Calculated properties

crystal  symmetry  method  result
Pt2Co3Si10  I4/mmm  PET-OMat-S (machine-learned potential)  conventional cell volume 422.9 Å³; number of atoms in the cell 30
SeO2  Cc  r²SCAN+D3(BJ)  conventional cell volume 373.7 Å³; number of atoms in the cell 24; volume per atom 15.57 Å³
CdHgMg2Se4  I-42m  r²SCAN+rVV10  conventional cell volume 436.3 Å³; number of formula units Z 2
TaO2  I4_1/a  PET-OMat-S (machine-learned potential)  conventional cell volume (Z = 16) 575.8 Å³
AuLi2F5  Cmcm  PBE+D3(BJ)  conventional cell volume (Z = 4) 469.9 Å³
Ag4SrSb2  R-3m  DFT (r2SCAN)  conventional cell volume (hexagonal axes) 495.0 Å³; number of atoms in the cell 21
Eu2STe  P4/mmm  DFT (PBEsol)  conventional cell volume 112.9 Å³; number of atoms in the cell 4; volume per atom 28.23 Å³
NdMgPO  R-3m  PET-OMat-S (machine-learned potential)  conventional cell volume (hexagonal axes, Z = 6) 461.7 Å³; volume per atom 19.24 Å³
Al2PSb  Pmn2_1  vdW-DF2  conventional cell volume (8 atoms) 211.4 Å³
HfFe2CdO6  Pbcm  r²SCAN+U  conventional cell volume 478.4 Å³; number of atoms in the cell 40; volume per atom 11.96 Å³
In4TeSeS2  Fmm2  DFT (r2SCAN)  conventional cell volume 920.9 Å³; number of formula units Z 4
C6H2Al2Cl2O4  P-1  r²SCAN+D3(BJ)  conventional cell volume (Z = 1) 197.5 Å³